Crystal, Method, Remark, Result, lab value
cubic lead sulfide (100)/orthorhombic silicon disulfide (010) heterojunction, r²SCAN+rVV10 with HSE06 band edges, -, valence band offset (PbS relative to SiS2) 2.61 eV, -
hexagonal zinc oxide (11-20)/monoclinic lanthanum niobate (010) heterojunction, r²SCAN+rVV10 with HSE06 band edges, -, valence band offset (ZnO relative to LaNbO4) 1.39 eV; conduction band offset (ZnO relative to LaNbO4) -1.35 eV, -
orthorhombic zinc orthostannate (101) [spinel (111)]/trigonal platinum disulfide (0001) heterojunction, r²SCAN+rVV10 with HSE06 band edges, -, valence band offset (Zn2SnO4 relative to PtS2) -0.139 eV; conduction band offset (Zn2SnO4 relative to PtS2) 1.48 eV, -
Fm-3m LaP(100) on Ia-3 Gd2O3(110), r²SCAN+rVV10 with HSE06 band edges, 4f levels left out, valence band offset (LaP relative to Gd2O3) 2.97 eV; conduction band offset (LaP relative to Gd2O3) -2.34 eV, -
cubic lead titanate (100)/tetragonal zirconia(001) heterojunction, r²SCAN+rVV10 with HSE06 band edges, -, valence band offset (PbTiO3 relative to ZrO2) 1.77 eV; conduction band offset (PbTiO3 relative to ZrO2) -1.22 eV, -
R-3c TeO3(11-20) on P-4m2 CdZnTe2(100) [zincblende (110)], r²SCAN+rVV10 with HSE06 band edges, -, valence band offset (TeO3 relative to CdZnTe2) -2.34 eV; conduction band offset (TeO3 relative to CdZnTe2) -0.73 eV, -
monoclinic zirconium triselenide (001)/trigonal barium antimonate (10-11) heterojunction, r²SCAN+rVV10 with HSE06 band edges, -, valence band offset (ZrSe3 relative to BaSb2O6) 2.30 eV; conduction band offset (ZrSe3 relative to BaSb2O6) -1.62 eV, -
trigonal lanthanum oxyselenide (0001)/trigonal lanthanum oxide (0001) heterojunction, r²SCAN+rVV10 with HSE06 band edges, -, valence band offset (La2O2Se relative to La2O3) 1.57 eV; conduction band offset (La2O2Se relative to La2O3) -0.441 eV, -
orthorhombic calcium sulfate (100)/hexagonal molybdenum ditelluride (0001) heterojunction, r²SCAN+rVV10 with HSE06 band edges, -, valence band offset (CaSO4 relative to MoTe2) -3.74 eV; conduction band offset (CaSO4 relative to MoTe2) 3.27 eV, -
"cubic boron phosphide (111)A/hexagonal molybdenum diselenide (0001) heterojunction, coincidence cell 2", r²SCAN+rVV10 with HSE06 band edges, -, valence band offset (BP relative to MoSe2) 0.0448 eV; conduction band offset (BP relative to MoSe2) 0.594 eV, -
cubic lithium bromide (100)/cubic beryllium selenide (100) heterojunction, r²SCAN+rVV10 with HSE06 band edges, -, valence band offset (LiBr relative to BeSe) -2.25 eV; conduction band offset (LiBr relative to BeSe) 0.548 eV, -
tetragonal copper aluminum disulfide (110)/monoclinic PbTi3O7(100) heterojunction, r²SCAN+rVV10 with HSE06 band edges, -, valence band offset (CuAlS2 relative to PbTi3O7) 0.559 eV; conduction band offset (CuAlS2 relative to PbTi3O7) 0.408 eV, -
rhombohedral MgPdF6(01-12)/monoclinic calcium orthovanadate (100) heterojunction, r²SCAN+rVV10 with HSE06 band edges, -, valence band offset (MgPdF6 relative to Ca3V2O8) -2.62 eV; conduction band offset (MgPdF6 relative to Ca3V2O8) -3.38 eV, -
"I-42d ZnSnAs2(100) on F-43m BeTe(100), fit 2", r²SCAN+rVV10 with HSE06 band edges, not checked against measurements, valence band offset (ZnSnAs2 relative to BeTe) 0.75 eV; conduction band offset (ZnSnAs2 relative to BeTe) -0.99 eV, -
hexagonal copper aluminum oxide (10-10)/tetragonal strontium hydride chloride (001) heterojunction, r²SCAN+rVV10 with HSE06 band edges, -, valence band offset (CuAlO2 relative to SrHCl) 0.927 eV; conduction band offset (CuAlO2 relative to SrHCl) -0.611 eV, -
I-42d ZnSnSb2(101) on Pmn21 Cu3AsS4(010), r²SCAN+rVV10 with HSE06 band edges, -, valence band offset (ZnSnSb2 relative to Cu3AsS4) 0.75 eV; conduction band offset (ZnSnSb2 relative to Cu3AsS4) 0.15 eV, -
tetragonal InGaP2(112) [zincblende (110)]/tetragonal InGaSb2(100) [zincblende (110)] heterojunction, r²SCAN+rVV10 with HSE06 band edges, -, valence band offset (InGaP2 relative to InGaSb2) -0.67 eV; conduction band offset (InGaP2 relative to InGaSb2) 1.00 eV, -
orthorhombic barium titanate (100)/tetragonal hafnium oxide (001) heterojunction, r²SCAN+rVV10 with HSE06 band edges, -, valence band offset (BaTiO3 relative to HfO2) 0.81 eV; conduction band offset (BaTiO3 relative to HfO2) -1.98 eV, -
rock-salt magnesium oxide (100)/cubic germanium(100) heterojunction, r²SCAN+rVV10 with HSE06 band edges, -, valence band offset (MgO relative to Ge) -1.67 eV; conduction band offset (MgO relative to Ge) 4.35 eV, "the interface of Ge with MgO: valence band offset = 3.68 eV (Ge's edge is the higher, MgO film on n-type Ge(001), XPS core-level), conduction band offset = 3.48 eV (MgO's edge is the higher, from measured valence offset and band gaps 7.83 and 0.67 eV, XPS core-level)"
hexagonal InGaO3(11-20)/tetragonal strontium hydride chloride (001) heterojunction, r²SCAN+rVV10 with HSE06 band edges, -, valence band offset (InGaO3 relative to SrHCl) -0.46 eV; conduction band offset (InGaO3 relative to SrHCl) -2.20 eV, -
tetragonal AlGaAs2(112) [zincblende (110)]/rhombohedral cadmium cyanamide (11-20) heterojunction, r²SCAN+rVV10 with HSE06 band edges, -, valence band offset (AlGaAs2 relative to CdCN2) 1.38 eV; conduction band offset (AlGaAs2 relative to CdCN2) -0.47 eV, -
"cubic zinc selenide (100)/tetragonal InGaAs2(001) [zincblende (100)] heterojunction, coincidence cell 3", r²SCAN+rVV10 with HSE06 band edges, not checked against measurements, valence band offset (ZnSe relative to InGaAs2) -0.62 eV; conduction band offset (ZnSe relative to InGaAs2) 1.16 eV, -
Fd-3m Si(110) on I-42d CuInS2(110), r²SCAN+rVV10, -, valence band offset (Si relative to CuInS2) 0.07 eV, "the interface of Si with CuInS2: valence band offset = 0.08 eV (in size, core-level XPS)"
"double perovskite tricalcium tungstate (001)/orthorhombic ruthenium diantimonide (010) heterojunction, coincidence cell 4", r²SCAN+rVV10 with HSE06 band edges, -, valence band offset (Ca3WO6 relative to RuSb2) -3.47 eV; conduction band offset (Ca3WO6 relative to RuSb2) 0.626 eV, -